Computed values

Crystal, Space group, System, Theory, Remark, Result
monoclinic NbTe2, C2/m, -, r2SCAN+rVV10, -, lowest antisite pair formation energy 3.74 eV
Cs8As2Te, Immm, -, r2SCAN+rVV10 shifted to the HSE06 gap, -, calculated E_onset − E_g 0.52 eV; direct absorption onset at α = 10 μm⁻¹ 1.98 eV; α_direct at λ = 589 nm 13 per μm; ideal solar cell efficiency for a 0.5 μm thick absorber with direct absorption only 19.4 %
Mg4Ga2Al, P-1, -, r²SCAN, -, formation energy from the elements -0.1 eV/atom
WMoCo intermetallic, Fddd, -, r²SCAN, -, ρλ figure of merit along the worst transport axis 20.8 ×10⁻¹⁶ Ω m²
scandium germanide (ScGe), Cmcm, -, GGA-PBEsol, -, net spin moment 0.0 μB/atom
a-Si15.3Al10.6Ta10.6O45.2N18.4, -, -, a learned potential, -, density 4.451 g/cm³; atom density 74.361 atoms/nm³; mean coordination number (CN) of cations 4.417
MgMn2O3, C2/m, -, optB88-vdW, -, maximum spin magnetic moment on a single atom 4.274 μB
La3AuZn2, P4/mmm, -, r²SCAN, -, main component V_zz of the EFG tensor at Zn 1.08 ×10²¹ V/m²; asymmetry parameter of the electric field gradient at Zn 0.00; Zn quadrupolar coupling constant C_Q (absolute value) 3.19 MHz; highest pure quadrupole resonance frequency of zinc 0.958 MHz
a-Si39.1Al2.5O11.1N47.3, -, -, r2SCAN+rVV10, a learned potential made the glass, density 2.955 g/cm³; Young's modulus (Y) 220.382 GPa; cation coordination number (mean) 4.048; average nearest-neighbor bond length 1.735 Å; ΔE_form -1.381 eV/atom
LaNiO6Br, P312, spins parallel, GGA-PBEsol, -, unit cell dimension a 5.046 Å; c-axis length 5.115 Å; density 5.498 g/cm³; average distance from each atom to its closest neighbor 1.916 Å
CaPdSn6 intermetallic, Amm2, -, r²SCAN, -, calculated band gap with SOC 0.00 eV
lanthanum rhodium platinum arsenide (LaRhPtAs2), P4/nmm, -, r²SCAN, -, formation energy from the elements -1.0 eV/atom